DFT results

SevenNet-0 (machine-learned potential) gives MgP2O6 (P-31m) a unit cell volume (Z = 1) of 77.43 Å³. HSE06 gives monoclinic Y₂Sc₃GaN₆ (yttrium scandium gallium nitride) (Pm, no. 6) a unit cell volume of 145.3 Å³ and a number of formula units Z of 1. r2SCAN predicts that rhombohedral Ta₂W₃Mo₂ intermetallic (R3̄m, no. 166) has a unit cell volume (hexagonal axes) of 342.3 Å³ and a number of atoms in the cell of 21. PBEsol gives A15 AuZr₃ a unit cell volume of 161.7 Å³ and a number of formula units Z of 2. PET-OMat-S (machine-learned potential) gives Ti3CN2 (I4/mmm) a unit cell volume of 117.6 Å³ and a number of formula units Z of 2. r2SCAN predicts that orthorhombic CdPb₄Te₃S₂ (Imm2, no. 44) has a unit cell volume (20 atoms) of 605.7 Å³. SevenNet-l3i5 (machine-learned potential) gives hexagonal ScCo₂ intermetallic (P6₃/mmc, no. 194) a unit cell volume of 163.4 Å³ and a number of atoms in the cell of 12. SCAN+rVV10 predicts that orthorhombic CsHg₂GaSe₄ (cesium mercury gallium selenide) (I222, no. 23) has a unit cell volume (Z = 2) of 509.1 Å³.